Q: What does r2SCAN + spin-orbit coupling give for hole carriers in YRhTe (#216) (remark: The undoped crystal's own electrons and holes change the coefficient by 10 μV/K or more up to 10¹⁹ per cm³ at 900 K, and the second set's often at heavier doping and lower temperature too. Those values hang on the gap, and on giving electrons and holes the same relaxation time. r2SCAN usually makes a gap too narrow. HSE06 gives these bands a gap of 0.79 eV)?
A: The maximum PF/τ at 300 K with a Seebeck coefficient of at least 100 μV/K in magnitude is 4.8 ×10¹⁰ W/(m K² s), the maximum PF/τ at 600 K with a Seebeck coefficient of at least 100 μV/K in magnitude is 19 ×10¹⁰ W/(m K² s) and the maximum PF/τ at 900 K with a Seebeck coefficient of at least 100 μV/K in magnitude is 41 ×10¹⁰ W/(m K² s).

Q: What does r2SCAN + spin-orbit coupling give for electrons in Ba2InSbO6 (Fm-3m)?
A: The peak thermoelectric power factor per relaxation time at 300 K is 1.9 ×10¹⁰ W/(m K² s), the peak thermoelectric power factor per relaxation time at 600 K is 5.3 ×10¹⁰ W/(m K² s) and the peak thermoelectric power factor per relaxation time at 900 K is 9.5 ×10¹⁰ W/(m K² s).

Q: What does r2SCAN + spin-orbit coupling give for hole carriers in BaP3 (#12) (remark: The undoped crystal's own electrons and holes change the coefficient by 10 μV/K or more up to 10¹⁸ per cm³ at 600 K and up to 10¹⁹ at 900 K, and the second set's often at heavier doping and lower temperature too. Those values, of which some even have their sign reversed, hang on the gap, and on giving electrons and holes the same relaxation time. r2SCAN usually makes a gap too narrow. HSE06 gives these bands a gap of 1.16 eV)?
A: The peak thermoelectric power factor per relaxation time at 300 K is 18 ×10¹⁰ W/(m K² s), the peak thermoelectric power factor per relaxation time at 600 K is 36 ×10¹⁰ W/(m K² s) and the peak thermoelectric power factor per relaxation time at 900 K is 43 ×10¹⁰ W/(m K² s).

Task: estimate the r2SCAN + spin-orbit coupling result for hole carriers in LiBaAs (#187) (remark: The undoped crystal's own electrons and holes change the coefficient by 10 μV/K or more up to 10¹⁸ per cm³ at 900 K, and the second set's often at heavier doping and lower temperature too. Those values hang on the gap, and on giving electrons and holes the same relaxation time. r2SCAN usually makes a gap too narrow. HSE06 gives these bands a gap of 1.20 eV).
Answer: maximum PF/τ at 300 K with a Seebeck coefficient of at least 100 μV/K in magnitude 6.5 ×10¹⁰ W/(m K² s)